Calculated properties

- monoclinic Ti6TaMoGe4 [C2/m]: HSE06 cell volume V 374.9 Å³, number of formula units Z 2, volume per atom 15.62 Å³
- Y$_{6}$AsBi$_{3}$Sb$_{2}$ [C2, no. 5]: PET-OMAD-S (machine-learned potential) volume of the unit cell 686.0 Å³, number of formula units Z 2
- Mg$_{4}$Cd$_{4}$S$_{4}$TeSe$_{3}$ [I4/mmm, no. 139]: r²SCAN conventional cell volume 682.9 Å³, number of formula units Z 2, volume per atom 21.34 Å³
- MoMn2C [Pnma]: r²SCAN unit cell volume 174.1 Å³, number of atoms in the cell 16
- CaNb2S4 [Pbcm]: r²SCAN cell volume V (Z = 4) 557.5 Å³
- Zn$_{2}$Ti$_{3}$O$_{8}$ [P6$_{3}$mc, no. 186]: r²SCANh volume of the conventional unit cell 281.1 Å³, number of atoms in the cell 26, volume per atom 10.81 Å³
- InGaAlN3 [Cm]: GGA-PBEsol cell volume 147.1 Å³, number of atoms in the cell 12
- Pd$_{7}$IrS$_{8}$ [P-4, no. 81]: r²SCAN conventional cell volume 277.0 Å³, number of formula units Z 1
- TaFePt$_{6}$ [P4/mmm, no. 123]: r²SCAN cell volume V (Z = 1) 121.7 Å³
- tetragonal CeRu2Si2 [I4/mmm]: BLYP conventional cell volume (Z = 2) 181.7 Å³, volume per atom 18.17 Å³
- Ti$_{2}$Nb$_{2}$CN$_{3}$ [Imm2, no. 44]: r²SCAN conventional cell volume 164.6 Å³, number of atoms in the cell 16
- PdAs2 [Pa-3]: GGA-PBEsol volume of the unit cell (Z = 4) 215.8 Å³
- ordered Cs$_{0.5}$K$_{0.5}$GeBr$_{3}$ [Pm, no. 6]: r²SCAN unit cell volume 365.1 Å³, number of atoms in the cell 10
- TiSi [Cmcm, no. 63]: r²SCAN conventional cell volume 118.0 Å³, number of formula units Z 4, volume per atom 14.75 Å³
- PdCu$_{2}$Ga [P4/mmm, no. 123]: GGA-PBEsol conventional cell volume 51.30 Å³, number of atoms in the cell 4, volume per atom 12.82 Å³
- InBAl$_{2}$Sb$_{4}$ [I-4, no. 82]: HISS unit cell volume (16 atoms) 430.9 Å³
- zinc-blende GaAs: WC unit-cell volume 185.8 Å³, number of atoms in the cell 8
- Mo$_{2}$Cr$_{3}$C$_{2}$ [C2/m, no. 12]: r²SCAN unit cell volume (14 atoms) 146.1 Å³
- Ge$_{3}$Si [P3m1, no. 156]: MACE-MPA-0 (machine-learned potential) conventional cell volume 181.0 Å³, number of formula units Z 2
- TaPt$_{2}$Cu [Pmmm, no. 47]: HISS+SOC volume of the conventional unit cell (Z = 1) 58.76 Å³, volume per atom 14.69 Å³
- LaAu$_{2}$InSi [P4/nmm, no. 129]: r²SCAN unit cell volume (10 atoms) 216.4 Å³, volume per atom 21.64 Å³
- BeSe$_{2}$ [Pnnm, no. 58]: SCAN conventional cell volume (6 atoms) 106.4 Å³
- YAl$_{3}$C$_{3}$ [Pnma, no. 62]: r²SCAN cell volume V (Z = 4) 350.3 Å³
- CsRb$_{2}$ReO$_{4}$ [I-4, no. 82]: PET-OMAD-S (machine-learned potential) unit cell volume (Z = 2) 344.0 Å³, volume per atom 21.50 Å³